Within r2SCAN+D3(BJ), XeF2 in I4/mmm (+1.5% uniaxial strain along [001]) is found to have a volume of 21.0 Å³ per atom.